{"formula": "B1 ZrN", "xc": "PBEsol", "electron mean free path (EMFP) at 300 K [nm]": 6.094}
{"formula": "rock-salt TaC", "sg": "Fm-3m", "xc": "PBEsol", "electron mean free path (EMFP) at 300 K [nm]": 4.750}